DFT results

At the r2SCAN+rVV10 level, monoclinic AlSn2Se5F [No. 12] shows a total spin moment per formula unit of 0.00 μB.

At the GGA-PBE level, AlCo2Ag [P4/mmm] (remark: another spin order may be lower) shows a total spin moment per formula unit of 2.12 μB.

According to r2SCAN+U, KCoO2 [P63/mmc] has a total spin moment per formula unit of 0.00 μB.

At the revTPSS level, rhombohedral iron cobalt silicide (Fe2Co5Si) [No. 166] shows a total spin moment per formula unit of 12.7 μB.

According to r²SCAN, cubic intermetallic TaFe3 [No. 225] has a total spin moment per formula unit of 5.77 μB.

At the r2SCAN+SOC level, tetragonal iron palladium antimonide (FePdSb) [No. 129] shows a total spin moment per formula unit of 2.84 μB.

According to r²SCAN, monoclinic GeCu2O4 [No. 15] has a total spin moment per formula unit of 0.00 μB.

According to GGA-PBEsol, orthorhombic intermetallic Sc4Fe3Pd [No. 65] (remark: doubtful: it relaxed to a cell whose proportions differ from the given one's by over 8%; another spin order may be lower) has a total spin moment per formula unit of 1.41 μB.